First-principles data

1. FeCrO3 (space group P2_1/c, no. 14): r²SCAN+U unit-cell volume (20 atoms) 198.6 Å³
2. rhombohedral Sb: PET-MAD-S 1.6 (machine-learned potential) volume of the conventional unit cell (hexagonal axes, 6 atoms) 190.1 Å³
3. InNpSnCl6 (space group P-31c, no. 163): r²SCAN+rVV10 volume of the unit cell (Z = 2) 587.3 Å³
4. BaB2ZrS3O3 (space group P1, no. 1): HSE06 hybrid DFT cell volume V 179.2 Å³, number of atoms in the cell 10
5. ScAgSe2 (space group P-3m1, no. 164): HSE06 hybrid DFT unit cell volume (4 atoms) 87.69 Å³, volume per atom 21.92 Å³
6. Ge9As (space group P3m1): r²SCAN+rVV10 unit cell volume (Z = 1) 223.5 Å³
7. Bi4O4TeCl2 (space group I4/mmm, no. 139): r2SCAN meta-GGA cell volume V (22 atoms) 431.4 Å³, volume per atom 19.61 Å³
8. CaYCuAl (space group F-43m, no. 216): PET-OMat-S (machine-learned potential) unit cell volume 372.2 Å³, number of atoms in the cell 16
9. Zr4Pd2O (space group Fd-3m, no. 227): DFT (PBEsol) unit-cell volume (112 atoms) 1900 Å³
10. NaCuI2 (space group P3m1, no. 156): r2SCAN meta-GGA conventional cell volume 123.0 Å³, number of formula units Z 1
11. LuTaO4 (space group P-4m2, no. 115): revPBE cell volume V 70.26 Å³, number of atoms in the cell 6
12. L21 FeCo2Ge: DFT (PBEsol) (remark: doubtful) volume of the unit cell (Z = 4) 180.2 Å³